First-principles data

r2SCAN meta-GGA predicts that AgCu4Sm (#216) has a K_0 of 116 GPa.